First-principles data

- Cu3AsS4 (#215): rMS-RPBEl electronic DOS in a window of about ±0.2 eV centered on the Fermi energy 0.310 states/eV per atom